| Crystal | Symmetry | Method | Remark | Result |
|---|---|---|---|---|
| LaLuAl₂O₆ | I4̄2m | MACE-MPA-0 (machine-learned potential) | - | unit cell volume (Z = 2) 211.8 Å³ |
| K₃NbO₂S₂ | Fmm2 | rMS-RPBEl | - | unit cell volume (32 atoms) 970.9 Å³ |
| cubic perovskite SrHfO₃ | - | WC | - | unit cell volume 68.94 Å³; number of atoms in the cell 5 |
| 6H hexagonal perovskite Ba₃SrTa₂O₉ | - | r²SCAN | - | unit cell volume (30 atoms) 495.9 Å³ |
| Ga₄P₃Sb | Amm2 | GGA-PBEsol | - | unit cell volume 353.2 Å³; number of formula units Z 2 |
| Fe8Sb3As | I4mm | r²SCAN | - | unit cell volume 379.6 Å³; number of formula units Z 2; volume per atom 15.81 Å³ |
| ZrTaSi2 | Pmc21 | r²SCAN | - | unit cell volume 130.1 Å³; number of formula units Z 2 |
| TeO₂ | Fdd2 | GGA-PBEsol | doubtful: it relaxed to a cell whose proportions differ from the given one's by over 8% | unit cell volume 373.4 Å³; number of formula units Z 8; volume per atom 15.56 Å³ |
| TaTiN₂ | Pmn2₁ | r²SCAN | - | unit cell volume (8 atoms) 100.8 Å³ |
| Ta₄Ge₃P | R3̄m | GGA-PBEsol | - | unit cell volume (hexagonal axes) 410.8 Å³; number of formula units Z 3 |
| HfWN | Cmmm | GGA-PBE | - | unit cell volume 167.0 Å³; number of atoms in the cell 12 |
| BaSrHg2P2 | P-3m1 | r²SCAN | - | unit cell volume 163.9 Å³; number of formula units Z 1 |
| TaNb₆Sn | Pm3̄ | r²SCAN | - | unit cell volume (8 atoms) 147.8 Å³ |
| Mg₄Pt₅Cu | P4/mmm | r²SCAN | - | unit cell volume 150.2 Å³; number of formula units Z 1 |
| Ti₂Te | P6₃/mmc | r2SCAN+SOC | - | unit cell volume 121.1 Å³; number of formula units Z 2 |
| CoInGe | P4/nmm | GGA-PBEsol | - | unit cell volume (Z = 2) 97.18 Å³ |
| Sr₆Nb₂O₁₁ | P1 | r²SCAN | - | unit cell volume 585.6 Å³; number of atoms in the cell 38 |
| C₇H₂N₂S₂F₃ | P1̄ | HSE06+D3 | - | unit cell volume (Z = 4) 821.8 Å³ |
| MgAl₄SiP₆ | C222 | r²SCAN | - | unit cell volume 494.2 Å³; number of formula units Z 2 |
| alpha-NiS | - | PET-OMAD-S (machine-learned potential) | - | unit cell volume (Z = 2) 50.96 Å³; volume per atom 12.74 Å³ |
| NbVAu₂Al₂ | C2/m | MACE-MPA-0 (machine-learned potential) | - | unit cell volume 192.9 Å³; number of atoms in the cell 12 |
| Sc5CO5 | C2/m | GGA-PBEsol | - | unit cell volume 257.2 Å³; number of atoms in the cell 22 |
| corundum-type In2O3 | R-3c | GGA-PBEsol | - | unit cell volume (hexagonal axes, 30 atoms) 380.0 Å³ |
| CeLu₂WO₆ | R3 | r²SCAN | - | unit cell volume (hexagonal axes) 410.1 Å³; number of formula units Z 3 |